{"formula": "Y2PdAg3", "sg": "Pmm2", "xc": "r²SCAN", "ε′(633 nm)": -9.5, "Im(ε) at 633 nm": 9.6}
{"formula": "MnRhCuGa", "sg": "F-43m, No. 216", "xc": "r²SCAN", "ε′(633 nm)": 2.1, "Im(ε) at 633 nm": 17}
{"formula": "Hf2PdPt5", "sg": "Pbam", "xc": "r²SCAN", "ε′(633 nm)": 25, "Im(ε) at 633 nm": 40}
{"formula": "HfZrAs2", "sg": "P63mc", "xc": "r²SCAN", "ε′(633 nm)": -2.7, "Im(ε) at 633 nm": 17}
{"formula": "YHgPb2", "sg": "P4/mmm, No. 123", "xc": "r²SCAN", "ε′(633 nm)": -14, "Im(ε) at 633 nm": 20}
{"formula": "ScHf2As3", "sg": "C2/m, No. 12", "xc": "r²SCAN", "ε′(633 nm)": 6.1, "Im(ε) at 633 nm": 10}
{"formula": "PtCu2Au8", "sg": "C2/m, No. 12", "xc": "r²SCAN", "ε′(633 nm)": -8.1, "Im(ε) at 633 nm": 11}
{"formula": "Hf4InC2P", "sg": "P-6m2, No. 187", "xc": "r²SCAN", "ε′(633 nm)": 3.4, "Im(ε) at 633 nm": 17}
{"formula": "CaInSnBi", "sg": "Pmmm", "xc": "r²SCAN+rVV10", "ε′(633 nm)": -19, "Im(ε) at 633 nm": 20}
{"formula": "MgAg6Zn", "sg": "P4/mmm", "xc": "r²SCAN", "ε′(633 nm)": -17, "Im(ε) at 633 nm": 2.3}
{"formula": "Y2ZnIn3", "sg": "P63/mmc", "xc": "r²SCAN", "ε′(633 nm)": 5.8, "Im(ε) at 633 nm": 22}
{"formula": "CuAu6Ga", "sg": "I4/mmm", "xc": "r²SCAN", "ε′(633 nm)": -13, "Im(ε) at 633 nm": 4.9}
{"formula": "BaMg3Ag2", "sg": "P6/mmm", "xc": "r²SCAN", "ε′(633 nm)": -14, "Im(ε) at 633 nm": 12}
{"formula": "MgZrPd2Al2", "sg": "P-3m1, No. 164", "xc": "r²SCAN", "ε′(633 nm)": -1.1, "Im(ε) at 633 nm": 15}
{"formula": "CaCuBi2", "sg": "P4/nmm, No. 129", "xc": "r²SCAN+rVV10", "ε′(633 nm)": -3.7, "Im(ε) at 633 nm": 3.9}
{"formula": "Pd4PtZn3", "sg": "Pmmm, No. 47", "xc": "r²SCAN", "ε′(633 nm)": -7.7, "Im(ε) at 633 nm": 20}